Computed values

## Zn₇Ni₈SnO₁₆ in R-3m
r²SCAN+U results
formation energy from the elements: -1.31 eV per atom

## TlAg₂TcCl₈ in P-1
r²SCAN+rVV10 results
formation energy from the elements: -0.90 eV per atom